| Crystal | Space group | Case | Functional | Remark | Result |
|---|---|---|---|---|---|
| In2Te2Se | Cc | interstitial H, in the growth that favours it most | r²SCAN+rVV10 with HSE06 band edges | - | formation energy (charge +1, Fermi level at VBM) 0.19 eV; formation energy (charge 0, Fermi level at VBM) 1.84 eV; formation energy (charge -1, Fermi level at VBM) 2.84 eV; formation energy (charge -2, Fermi level at VBM) 5.06 eV |
| defect chalcopyrite ZnGa2Se4 | - | interstitial H, under the most favorable growth conditions for the defect | r²SCAN with HSE06 band edges | - | formation energy (charge +1, Fermi level at VBM) 0.23 eV; formation energy (charge -1, Fermi level at VBM) 3.94 eV |
| Al1 Fe1 Ir1 Ti1 | F-43m, no. 216 | Ga incorporated on the Al sublattice, under the most favorable growth conditions for the defect | r²SCAN with HSE06 band edges | - | formation energy (charge 0, Fermi level at VBM) 0.14 eV |
| Sr2PO3N | Pnma | La on Sr's site, site 4c at 0.01 0.25 0.2, in the growth that favours it most | r²SCAN with HSE06 band edges | further charges may be stable | formation energy (charge +1, Fermi level at VBM) -2.46 eV |
| BaZrO3 | R-3c | Zr vacancy, in the growth that favours it most | r²SCAN with HSE06 band edges | - | formation energy (charge +1, Fermi level at VBM) 4.75 eV; formation energy (charge 0, Fermi level at VBM) 6.08 eV; formation energy (charge -1, Fermi level at VBM) 7.75 eV; formation energy (charge -2, Fermi level at VBM) 9.76 eV; formation energy (charge -4, Fermi level at VBM) 11.69 eV |
| Ta3N5 | Cmcm | In on Ta's site, site 8f at 0 0.13 0.56, in equilibrium with the phases into which the crystal would decompose | r²SCAN with HSE06 band edges | - | formation energy (charge -1, Fermi level at VBM) 6.02 eV; formation energy (charge -2, Fermi level at VBM) 6.54 eV |
| WSeS | P-6m2 | Nb on W's site, site 1a at 0 0 0, in the growth that favours it most | r²SCAN+rVV10 with HSE06 band edges | further charges may be stable | formation energy (charge 0, Fermi level at VBM) 0.16 eV; formation energy (charge -1, Fermi level at VBM) 0.25 eV |
| F2 Na1 O2 V1 | P21, no. 4 | missing Na atom, under the most favorable growth conditions for the defect | r²SCAN with HSE06 band edges | - | formation energy (charge 0, Fermi level at VBM) 2.30 eV; formation energy (charge -1, Fermi level at VBM) 3.46 eV |